r2SCAN predicts that tetragonal Co₃VTi₂H₅ in P4/nmm has a conventional cell volume (Z = 2) of 181.5 Å³ and a volume per atom of 8.250 Å³.
r2SCAN predicts that hexagonal PtCaP in P-6m2 has a conventional cell volume (Z = 1) of 59.76 Å³ and a volume per atom of 19.92 Å³.
r²SCAN+rVV10 predicts that Mo2ReSSe5 in Cm has a conventional cell volume (18 atoms) of 359.6 Å³.
optB86b-vdW gives Si in Ia-3 a conventional cell volume of 294.3 Å³ and a number of atoms in the cell of 16.
HSE06 predicts that tetragonal Na₂SeCl₂Br₄ in I4/m has a conventional cell volume of 523.2 Å³ and a number of atoms in the cell of 18.
r2SCAN gives Sc2CoRu3 in R-3m a conventional cell volume (hexagonal axes, 18 atoms) of 279.9 Å³.
LDA predicts that Al2O3 in R3m has a conventional cell volume (hexagonal axes, Z = 3) of 132.2 Å³ and a volume per atom of 8.815 Å³.
LDA predicts that cubic AgNb in Pm-3m has a conventional cell volume of 34.01 Å³, a number of formula units Z of 1 and a volume per atom of 17.01 Å³.
r²SCAN+rVV10 predicts that orthorhombic PdLa₂Te in Cmcm has a conventional cell volume (Z = 4) of 474.7 Å³.
r2SCAN predicts that tetragonal Mg₂SrSi₂ in I4/mmm has a conventional cell volume (Z = 2) of 225.5 Å³ and a volume per atom of 22.55 Å³.
r²SCAN+rVV10 predicts that rhombohedral V₂Ta₃AgO₁₃ in R-3c has a conventional cell volume (hexagonal axes, 114 atoms) of 1375 Å³ and a volume per atom of 12.06 Å³.
HSE06 predicts that Ni2V2Si3Ge in P4mm has a conventional cell volume of 96.78 Å³ and a number of atoms in the cell of 8.
PBEsol predicts that orthorhombic AuCsO in Cmcm has a conventional cell volume of 356.7 Å³ and a number of atoms in the cell of 12.
vdW-DF3-opt2 predicts that Bi2ScGaO6 in Cm has a conventional cell volume of 280.8 Å³ and a number of formula units Z of 2.
rVV10 predicts that monoclinic C₆F₆ in P2₁/c has a conventional cell volume of 280.8 Å³ and a number of formula units Z of 2.
PET-OMAD-S (machine-learned potential) predicts that tetragonal Zn₅TiZr₄ in P4/mmm has a conventional cell volume of 172.3 Å³ and a number of formula units Z of 1.